DFT results

BaCu2Sn2 in C2/m, compare: mixture; GGA-PBE; band-gap energy calculated with the Perdew–Burke–Ernzerhof functional: 0.00 eV
2H-AgAlO2; GGA-PBE; net magnetic moment μ: 0.0 Bohr magnetons per atom